First-principles data

ZnFeRuTa (#216) was studied in DFT-HSE06 (remark: doubtful), where its conventional cell volume equals 230.6 Å³, its number of formula units Z equals 4 and its volume per atom equals 14.41 Å³.
Within r2SCAN+rVV10, TlSbO3 (#57) is found to have a conventional cell volume (Z = 4) of 336.0 Å³.